Compound  Symmetry  Method  Lowest zone-center optical phonon frequency (negative if imaginary) [1/cm]  Tr(κL)/3 at 300 K [W/mK]  Phonon thermal conductivity κph in the plane normal to c at 300 K [W/mK]  κph ∥ c at 300 K [W/mK]  Isotopically pure lattice thermal conductivity κ_pure at 300 K, averaged over x, y and z [W/mK]
In3AlN4  R-3m  PBEsol  90.51  5.905  6.203  5.309  5.908